## ordered Si0.5Ge0.5 [Imm2, #44]
PET-OMAD-S (machine-learned potential) results
unit cell volume: 179.5 Å³
number of atoms in the cell: 8

## Au5CoNi2 [I4/mmm]
SOGGA results
conventional cell volume (16 atoms): 231.8 Å³

## titanium aluminide [P4/nmm, #129]
SCAN results
conventional cell volume: 64.98 Å³
number of formula units Z: 2

## C15 TaCo2
CHGNet 0.3.0 (machine-learned potential) results
volume of the unit cell: 305.2 Å³
number of formula units Z: 8

## Pb2LaPO6 [Fm-3m, #225]
revPBE results
unit cell volume (40 atoms): 558.8 Å³

## ordered Ta0.5Nb0.5CoSi [P-4m2, #115]
DFT (PBEsol) results
cell volume: 86.64 Å³
number of atoms in the cell: 6

## Zr3Al3Si2 [P-62m, #189]
r2SCAN meta-GGA results
conventional cell volume: 142.1 Å³
number of atoms in the cell: 8
volume per atom: 17.76 Å³

## GeSi2O6 [C2/c, #15]
r2SCAN meta-GGA results
cell volume V: 502.9 Å³
number of formula units Z: 4

## Hg2SeTe [P-4m2, #115]
DFT (PBEsol) results
volume of the conventional unit cell: 127.0 Å³
number of formula units Z: 1
volume per atom: 31.74 Å³

## germanium disulfide [Fdd2, #43]
MACE-MPA-0 (machine-learned potential) results
cell volume (72 atoms): 2124 Å³

## ordered CdS0.1Se0.9 [Cm, #8]
Stillinger-Weber (force field) results
cell volume (40 atoms): 1095 Å³

## K4SnS4 [P-43m, #215]
PET-MAD-S 1.6 (machine-learned potential) results
cell volume V (Z = 1): 273.4 Å³

## Mg2Cd2Se3Te [Pm, #6]
r2SCAN meta-GGA results
volume of the unit cell: 233.1 Å³
number of formula units Z: 1

## Hf4BN2 [Cmcm]
r2SCAN+rVV10 results
volume of the unit cell: 378.0 Å³
number of atoms in the cell: 28

## TlPbBr3 [Cmcm]
HSEsol results
unit cell volume: 676.8 Å³
number of atoms in the cell: 20
volume per atom: 33.84 Å³

## ZrGeO4 [Pmn21]
MACE-MPA-0+D3(BJ) (machine-learned potential) results
unit cell volume (Z = 2): 135.9 Å³

## ordered Mg0.5Zn0.5Al4HfN6 [Cm, #8]
PET-OMAD-S (machine-learned potential) results
unit cell volume: 545.7 Å³
number of atoms in the cell: 48

## InGaTe [P3m1, #156]
r2SCAN meta-GGA results
cell volume V (Z = 1): 82.43 Å³
volume per atom: 27.48 Å³

## lead(IV) sulfide [Pnnm, #58]
SevenNet-0 (machine-learned potential) results
unit cell volume: 173.4 Å³
number of formula units Z: 2

## rock-salt ZnO [Fm-3m]
optB88-vdW results
volume of the unit cell (8 atoms): 80.01 Å³

## Pr7Ni3 [P63mc]
r2SCAN meta-GGA results
unit cell volume (Z = 2): 554.4 Å³
volume per atom: 27.72 Å³

## TaRh5 [Cmmm, #65]
r2SCAN+D3(BJ)-ATM results
unit cell volume (12 atoms): 170.1 Å³
volume per atom: 14.17 Å³

## YbAu3B2 [P6/mmm, #191]
r2SCAN meta-GGA results
unit-cell volume: 92.00 Å³
number of atoms in the cell: 6

## Eu2PtBi [Cmcm, #63]
r2SCAN meta-GGA results
cell volume: 469.9 Å³
number of atoms in the cell: 16